Ti2AuB2 (space group #65)
functional: PET-OMAD-S (machine-learned potential)
unit cell volume: 115.0 Å³
number of atoms in the cell: 10

YZrTi2P2 (space group #107)
functional: r²SCAN
cell volume (Z = 2): 212.2 Å³

VOBr (space group #148)
functional: PBE
cell volume (hexagonal axes): 1069 Å³
number of atoms in the cell: 54

CaSnO3 (space group R3c)
functional: r²SCAN
unit-cell volume (hexagonal axes): 379.2 Å³
number of formula units Z: 6

CaCN2 (space group #166)
functional: optB88-vdW
unit-cell volume (hexagonal axes, Z = 3): 175.5 Å³

WMoO6 (space group Cmm2)
functional: PBE
cell volume V: 461.4 Å³
number of formula units Z: 4

Mg2Ga3IrO8 (space group R-3m)
functional: r²SCAN
conventional cell volume (hexagonal axes): 447.3 Å³
number of atoms in the cell: 42

CsCl-type LaSb
functional: HSE06
unit cell volume (2 atoms): 61.84 Å³

Sn5SiP6 (space group #8)
functional: rVV10
remark: doubtful: it relaxed to a cell whose proportions differ from the given one's by over 8%
unit-cell volume: 634.1 Å³
number of formula units Z: 2
volume per atom: 26.42 Å³

Mg8O8S3 (space group #81)
functional: r2SCAN+rVV10
unit cell volume (38 atoms): 440.8 Å³

CuMnTeO5F (space group Pna21)
functional: r2SCAN+U
volume of the conventional unit cell: 403.6 Å³
number of atoms in the cell: 36
volume per atom: 11.21 Å³

Sr2FeH6 (space group #225)
functional: r²SCAN
cell volume: 406.6 Å³
number of atoms in the cell: 36

TaZrN2 (space group #123)
functional: PBEsol
conventional cell volume (Z = 1): 44.19 Å³
volume per atom: 11.05 Å³

HgMn4S2Te3 (space group #160)
functional: r²SCAN
remark: not the ground state
unit cell volume (hexagonal axes, 30 atoms): 857.5 Å³

Ga6AlN2Sb5 (space group #8)
functional: PBEsol
cell volume: 628.0 Å³
number of atoms in the cell: 28

PtGe3Se3Te (space group P4/mmm)
functional: r²SCAN
cell volume V (Z = 1): 172.1 Å³